Ba2CoTaO6 (R-3m)
functional: r2SCAN+U
net magnetic moment per f.u.: 0.00 Bohr magnetons